Calculated properties

formula  symmetry  system  theory  remark  result
Y2AlSi  No. 38  -  r²SCAN  -  electric field gradient Vzz at Al 1.28 ×10²¹ V/m²; η of the EFG at Al 0.47; absolute value of the nuclear quadrupole coupling constant of aluminum 4.54 MHz; highest Al NQR frequency 1.31 MHz; electric field gradient Vzz at Si -1.02 ×10²¹ V/m²; η of the EFG at Si 0.00
Ca3Al2As4  No. 15  vacancy on the As sublattice, 8f site at (0.15, 0.09, 0.94)  DD-RSH-CAM  further charges may be stable  transition level ε(1−/3−) measured from the VBM 1.78 eV; transition level ε(1−/3−) measured down from the CBM 0.09 eV
tetragonal CuGaS2 (110) deposited on cubic ZnS (110)  -  -  r2SCAN+rVV10  -  band offset VBM(CuGaS2) − VBM(ZnS) 1.14 eV
Li4TiO4  No. 63  -  r2SCAN+rVV10  -  volume 9.8 Å³ per atom
zinc-blende InP  -  Co dopant on an In site  r2SCAN+rVV10, against HSE06's band edges  -  depth of the donor charge transition level from the CBM 1.38 eV; acceptor transition level relative to the valence band maximum 0.19 eV; depth of the defect's deepest level from the nearer band edge 0.19 eV
TaGe  No. 198  (210) face  r²SCAN  -  specific surface energy 2.08 J/m2
MgPd2In  Fm-3m  -  r²SCAN  -  shortest Mg–Pd bond length 2.78 angstrom; shortest Pd–In bond length 2.78 angstrom
Tb2Al3Si2  No. 12  (11-2) face, outermost layer Si, subsurface Tb2Al3  r²SCAN  -  vertical relaxation of surface silicon (negative towards the centre of the slab) 0.05 angstrom